First-principles data

| compound | symmetry | theory | result |
|---|---|---|---|
| Sr<sub>2</sub>V(BO<sub>3</sub>)<sub>2</sub> | R-3m | r2SCAN+U | maximum spin moment within an atomic sphere 2.25 μB |
| Rb3KVCl6 | R-3c | r2SCAN+U+rVV10 | maximum spin moment within an atomic sphere 2.52 μB; avg. spin splitting (VBM − 1 eV to VBM) 0.000 eV; mean spin splitting ⟨ΔE<sub>s</sub>⟩ of the empty bands (lowest 1 eV) 0.010 eV; ΔE (lowest non-altermagnetic order minus lowest altermagnetic order) 0.1 meV per magnetic atom |